Calculated properties

[SOGGA] TaNbMo2C3 (space group R3m): unit cell volume (hexagonal axes, 21 atoms) = 242.4 Å³
[MACE-MPA-0 (machine-learned potential)] YScAl2N4 (space group Cm, no. 8): unit cell volume = 181.8 Å³, number of atoms in the cell = 16
[DFT-r2SCAN] CdLa3O (space group Pm-3m, no. 221): unit cell volume (Z = 1) = 131.4 Å³
[DFT-PBEsol] Ti8CO (space group Fm-3m): unit cell volume = 569.5 Å³, number of formula units Z = 4
[DFT-r2SCAN] hexagonal TbPdAl: unit cell volume (9 atoms) = 178.5 Å³
[DFT-r2SCAN] BaMg4Au (space group Pmma): unit cell volume = 326.5 Å³, number of formula units Z = 2
[r²SCAN+rVV10] C10H10Cl4N2Pt (space group C2/m, no. 12): unit cell volume (Z = 2) = 612.0 Å³
[r²SCAN+rVV10] BiMgZnAlTe2 (space group P3m1): unit cell volume = 186.7 Å³, number of atoms in the cell = 6
[r²SCAN+rVV10] IF3 (space group Pnma): unit cell volume (Z = 4) = 261.8 Å³
[DFT-PBEsol] K3ClI2 (space group P-3m1): unit cell volume (6 atoms) = 230.5 Å³
[DFT-PBEsol] LaAlO3 (space group P3m1): unit cell volume = 65.27 Å³, number of atoms in the cell = 5
[DFT-PBEsol] WC-type NbN: unit cell volume (Z = 1) = 21.31 Å³